compound	space group	method	result
monoclinic InGa	C2/m	PBEsol	cell volume 88.80 Å³; number of formula units Z 2
hexagonal LaRh₃B₂	P6/mmm	r2SCAN+rVV10	cell volume (Z = 1) 81.12 Å³
MgZnO2	R-3m	LDA+U	cell volume (hexagonal axes) 106.8 Å³; number of atoms in the cell 12
monoclinic CoSnO₄	P2/m	r2SCAN+U+rVV10	cell volume 188.3 Å³; number of formula units Z 3
CsRbSnI6	F-43m	PBEsol	cell volume (Z = 4) 1525 Å³; volume per atom 42.36 Å³
Be2SeTe	I-42d	OFR2	cell volume 313.9 Å³; number of atoms in the cell 16
monoclinic Cs₂ThSe₃	P2₁/m	HSEsol	cell volume (Z = 2) 443.0 Å³; volume per atom 36.92 Å³
tetragonal NbFeBC	P4/nmm	MACE-MPA-0 (machine-learned potential)	cell volume 80.85 Å³; number of formula units Z 2; volume per atom 10.11 Å³
cubic LiTiRhGe	F-43m	HSE06	cell volume 215.2 Å³; number of formula units Z 4; volume per atom 13.45 Å³
ZnSe	-	r2SCAN	cell volume 182.1 Å³; number of formula units Z 4
trigonal NaGeSbTe₃	P3m1	r2SCAN+rVV10	cell volume (Z = 1) 178.0 Å³
Al3N2As	P3m1	PBEsol	cell volume (Z = 1) 81.39 Å³; volume per atom 13.56 Å³